First-principles data

When BaYBS4 [P21/m] is calculated with r²SCAN, the mean electron effective mass is 0.82 m_e.
When Bi1 Cs1 Ge1 I6 [P312] is calculated with r²SCAN+rVV10, the mean electron effective mass is 2.00 m_e.
When KBrCl6 [C2/m] is calculated with r²SCAN (remark: doubtful), the mean electron effective mass is 0.76 m_e.
When Mn1 O6 Ra2 Th1 [Fm-3m] is calculated with r²SCAN+U, the mean electron effective mass is 5.00 m_e.
When Ba2LuO3Cl [P4/nmm] is calculated with OFR2, the mean electron effective mass is 0.67 m_e.
We ran LDA on C6 F4 S4 [P21/c] and found that its mean electron effective mass is 1.59 m_e.
When TlPdF6 [P-1] is calculated with r²SCAN, the mean electron effective mass is 2.10 m_e.
When RbDy(SO4)2 [Pnna] is calculated with r²SCAN, the mean electron effective mass is 3.00 m_e.
We ran HISS on FrScSe2 [R-3m] and found that its mean electron effective mass is 0.45 m_e.
We ran r²SCAN+rVV10 on UH2Br [R-3m] and found that its mean electron effective mass is 1.60 m_e.
When Ga1 S2 Sb3 Se2 Te2 [Cm] is calculated with HLE17, the mean electron effective mass is 0.44 m_e.
We ran r²SCAN+U on LiNd2FeO6 [R-3] and found that its mean electron effective mass is 3.00 m_e.
We ran PBEsol+D3(BJ) on Cd2HgZnSe2S2 [Pmm2] and found that its mean electron effective mass is 0.07 m_e.
When GdRhH6 [R-3m] is calculated with r²SCAN, the mean electron effective mass is 0.51 m_e.
We ran r²SCAN on Ca3 Eu1 I2 N2 [Pm] and found that its mean electron effective mass is 0.68 m_e.
When K5 Na1 O3 [C2/m] is calculated with r²SCAN, the mean electron effective mass is 0.43 m_e.
We ran mBEEF on SrSnP2O8 [C2/m] and found that its mean electron effective mass is 0.70 m_e.
We ran PBEsol on scheelite-type BaMoO4 ([100] axis strained uniaxially by +1.5%) (remark: doubtful) and found that its mean electron effective mass is 2.36 m_e.
When Li3 O2 P1 S2 [Fmm2] is calculated with LDA (remark: doubtful: it relaxed to a cell whose proportions differ from the given one's by over 8%), the mean electron effective mass is 0.64 m_e.
We ran WC on Al1 Li1 Pd1 Ti1 [F-43m] and found that its mean electron effective mass is 2.10 m_e.
We ran rVV10 on CH4N2S [P21/c] and found that its mean electron effective mass is 0.73 m_e.
When C18H12N4 [P-1] (0.5 GPa) is calculated with LDA, the mean electron effective mass is 1.36 m_e.
We ran AK13 on SrHgF4 [P4/mmm] and found that its mean electron effective mass is 0.85 m_e.
We ran r²SCAN on Cd1 Mg4 O6 Zn1 [C2] ([010] axis strained uniaxially by -1%) and found that its mean electron effective mass is 0.31 m_e.
We ran r²SCAN+rVV10 on H8 I1 N4 P1 [P4/nbm] and found that its mean electron effective mass is 0.42 m_e.
When C16H13NO2 [P-1] is calculated with r²SCAN+rVV10, the mean electron effective mass is 4.80 m_e.
We ran r²SCAN+U on Rb2UCl5F [Cm] and found that its mean electron effective mass is 22.00 m_e.
We ran r²SCAN on Br2 Hg1 K2 N2 O12 [Pnnm] and found that its mean electron effective mass is 1.30 m_e.
We ran r²SCAN+rVV10 on Cd1 Pb4 Se1 Te4 [Imm2] and found that its mean electron effective mass is 0.23 m_e.
We ran AM05 on Ag1 Ga2 Li1 S4 [I-4] and found that its mean electron effective mass is 0.23 m_e.
When quadruple perovskite TmCu3Fe4O12 [Im-3] is calculated with r²SCAN+U, the mean electron effective mass is 13.00 m_e.
When Au3 Bi2 Rb3 [R-3m] is calculated with r²SCAN+rVV10, the mean electron effective mass is 0.28 m_e.